Calculated properties

Mg2V2O7 (C2/c), (0 1 1) surface plane, terminated by 2 O, with O beneath by r2SCAN → O surface-atom displacement along the outward normal, referenced to the slab center -0.07 angstrom
MnAuAl2 (P4/mmm) by r2SCAN → N(EF) with SOC 0.35 per eV per atom
Ba2LiO2Br (R-3m) by SevenNet-0 (machine-learned potential) → elastic modulus C44 10.40 GPa, Voigt-Reuss-Hill Poisson ratio ν_VRH 0.374, longitudinal sound velocity vl (polycrystalline) 3.620 km/s, S-wave velocity of the polycrystalline material 1.624 km/s, Debye temperature from elastic constants 182.2 K
Ca2Ag3AsO6 (C2/m) by r2SCAN → electron Fröhlich parameter αe 0.931, electron polaron binding energy Ep 62 meV, polaron-renormalized electron effective mass 0.57 m_e, hole polaron coupling constant (Froehlich alpha) 1.79, polaron binding energy for holes 121 meV, polaron mass for holes 2.4 m_e